DFT results

Ta2W3CN4 [P-6m2] | LDA (remark: doubtful: it includes the strain energy of another functional's geometry) | energy of formation -0.74 eV/atom
Sc3Tl2InTe6 [C2/m, No. 12] | PET-OMat-S (machine-learned potential) | energy of formation -0.91 eV/atom
Sc3Sb2S [P-3m1, No. 164] | HSE06 | energy of formation -1.39 eV/atom
Sr5CaHfO8 [Immm, No. 71] | LDA (remark: doubtful: it includes the strain energy of another functional's geometry) | energy of formation -3.45 eV/atom
Pb4Zr3GeO12 [R3m] | HSE06 | energy of formation -2.24 eV/atom
Ba3P6O6N8 [P-3, No. 147] | r2SCAN0 | energy of formation -1.86 eV/atom
Pt3AgO [Pmmm] | r2SCAN | energy of formation -0.13 eV/atom
Fe2PtB2 [P4/mbm, No. 127] | PBEsol | energy of formation -0.23 eV/atom